* orthorhombic HfTi₂P in Cmcm, orthorhombic: r2SCAN meta-GGA energy above hull (E_hull) 0.0 meV/atom, cohesive energy per atom 5.72 eV per atom, D(E_F) 0.71 per eV per atom, γ_bare 6.72 mJ/(mol K²), ρ_calc 7.66 g/cc, formation enthalpy with spin-orbit coupling -0.942 eV per atom